- GaHfCu2 (P63/mmc): r²SCAN cell volume 118.6 Å³, number of formula units Z 2